* GeSb<sub>2</sub>SeTe<sub>3</sub> (#160): vdW-DF volume of the conventional unit cell (hexagonal axes, 21 atoms) 729.0 Å³, volume per atom 34.71 Å³
* AlSb: PBE unit cell volume (Z = 4) 242.0 Å³, volume per atom 30.26 Å³
* Ni<sub>2</sub>Zn<sub>2</sub>Ge (#164): r2SCAN conventional cell volume (Z = 1) 67.20 Å³, volume per atom 13.44 Å³
* Ga6NPSb4 (Pmm2): SOGGA unit cell volume 278.0 Å³, number of atoms in the cell 12
* Hg<sub>2</sub>InGa<sub>3</sub>Se<sub>8</sub> (#5): r2SCAN cell volume 760.0 Å³, number of formula units Z 2
* Mg<sub>4</sub>ON<sub>2</sub> (#160): r2SCAN+rVV10 volume of the unit cell (hexagonal axes, 21 atoms) 257.5 Å³, volume per atom 12.26 Å³
* InScZnO<sub>4</sub> (#160): LDA cell volume V (hexagonal axes) 256.9 Å³, number of formula units Z 3
* Ge (#55): PBEsol unit cell volume 379.7 Å³, number of atoms in the cell 16, volume per atom 23.73 Å³
* AlScCl<sub>6</sub> (#146): PBE+D3(BJ) volume of the unit cell (hexagonal axes, Z = 3) 573.4 Å³, volume per atom 23.89 Å³
* Ta<sub>2</sub>NbSi<sub>2</sub> (#127): MS-PBEl unit cell volume 156.7 Å³, number of atoms in the cell 10
* SbCrO<sub>3</sub> (#161): PBEsol unit cell volume (hexagonal axes) 352.3 Å³, number of atoms in the cell 30
* Pd<sub>5</sub>AuAg<sub>2</sub> (#10): LDA cell volume V (Z = 1) 118.7 Å³
* ThOSe (#129): r2SCAN unit cell volume (Z = 2) 115.4 Å³
* Co<sub>2</sub>ZrSi<sub>2</sub> (#139): PET-OMat-S (machine-learned potential) unit cell volume 135.6 Å³, number of formula units Z 2, volume per atom 13.56 Å³
* A15 V<sub>3</sub>Ge (#223): LDA unit cell volume 101.5 Å³, number of formula units Z 2, volume per atom 12.69 Å³
* TiNbSb (I4mm): r2SCAN+SOC volume of the unit cell 111.5 Å³, number of formula units Z 2, volume per atom 18.59 Å³